## C8H8Cu2N8 [P2_1/c]
r2SCAN+rVV10 shifted to the HSE06 gap results
direct absorption onset at α = 1 μm⁻¹: 4.36 eV
calculated offset of the absorption onset above the band gap: 0.27 eV
direct absorption onset at α = 10 μm⁻¹: 4.79 eV
optical absorption coefficient for vertical transitions at a wavelength of 589 nm: 0.00 per μm
limiting efficiency of a 0.5-micrometre-thick solar cell based on the direct absorption spectrum: 0.0 %

## C16H40CuN14 [I4/m]
r2SCAN+rVV10 shifted to the HSE06 gap results
direct absorption onset at α = 1 μm⁻¹: 3.75 eV
calculated offset of the absorption onset above the band gap: 1.10 eV
direct absorption onset at α = 10 μm⁻¹: 3.78 eV
optical absorption coefficient for vertical transitions at a wavelength of 589 nm: 0.00 per μm
limiting efficiency of a 0.5-micrometre-thick solar cell based on the direct absorption spectrum: 0.4 %

## Ca2VN3 [Cmc21]
r2SCAN shifted to the HSE06 gap results
direct absorption onset at α = 1 μm⁻¹: 3.11 eV
calculated offset of the absorption onset above the band gap: 0.17 eV
direct absorption onset at α = 10 μm⁻¹: 3.50 eV
optical absorption coefficient for vertical transitions at a wavelength of 589 nm: 0.00 per μm
limiting efficiency of a 0.5-micrometre-thick solar cell based on the direct absorption spectrum: 3.1 %

## NbUSrO6 [P-31c]
r2SCAN+U shifted to the HSE06 gap results
direct absorption onset at α = 1 μm⁻¹: 4.91 eV
calculated offset of the absorption onset above the band gap: 1.54 eV
direct absorption onset at α = 10 μm⁻¹: 5.27 eV
optical absorption coefficient for vertical transitions at a wavelength of 589 nm: 0.00 per μm
limiting efficiency of a 0.5-micrometre-thick solar cell based on the direct absorption spectrum: 0.2 %